Compound & Space group & Functional & Absorption cross section per unit volume of a small sphere in water from 400 to 700 nm [μm²/μm³] & Absorption cross section per unit volume of a small sphere in water from 700 to 1350 nm [μm²/μm³] \\
\hline
LaCu6Ga6 & Immm & r2SCAN meta-GGA & 13 & 4.2 \\
MgTi2Ir2CuAl2 & P-4m2 & r2SCAN meta-GGA & 11 & 1.7 \\
Ag$_{6}$AlMg & P$\bar{6}$m2 & r2SCAN meta-GGA & 25 & 1.4 \\
GeRu$_{2}$Sc$_{3}$ & P4/mmm & r2SCAN meta-GGA & 14 & 4.2 \\
Co$_{2}$MoTa$_{3}$ & Fmm2 & r2SCAN meta-GGA & 10 & 3.5 \\
LaY2Pd9 & P4/mmm & r2SCAN meta-GGA & 8.4 & 6.2 \\
Cu$_{3}$IrLa$_{2}$ & Fmmm & r2SCAN meta-GGA & 15 & 6.2 \\
BiPdSe & P3m1 & r2SCAN meta-GGA & 13 & 3.7 \\